{"formula": "K2TiSi6O15", "sg": "Cc", "xc": "r2SCAN", "mh* (∥ c) [m₀]": 4.0, "effective hole mass parallel to b [m₀]": 5.6}
{"formula": "CeZn3", "sg": "Pnma", "xc": "r2SCAN", "11 component of the elastic stiffness tensor in Voigt notation [GPa]": 76.6, "12 component of the elastic stiffness tensor in Voigt notation [GPa]": 48.2, "13 component of the elastic stiffness tensor in Voigt notation [GPa]": 43.2, "22 component of the elastic stiffness tensor in Voigt notation [GPa]": 129, "23 component of the elastic stiffness tensor in Voigt notation [GPa]": 26.9, "33 component of the elastic stiffness tensor in Voigt notation [GPa]": 124}
{"formula": "SrAg5Ge2", "sg": "Immm", "xc": "r2SCAN", "ε1 at 633 nm": -4.6, "imaginary part of the dielectric function at 633 nm": 13}
{"formula": "VNi2Ru", "sg": "P4/mmm", "xc": "r2SCAN", "Vzz(V) [×10²¹ V/m²]": 1.00, "electric field gradient asymmetry η at the vanadium nucleus": 0.00, "V NQCC (absolute value) [MHz]": 1.26, "maximum vanadium nuclear quadrupole resonance (NQR) frequency [MHz]": 0.271, "Vzz(Ni) [×10²¹ V/m²]": 2.80, "electric field gradient asymmetry η at the nickel nucleus": 0.60}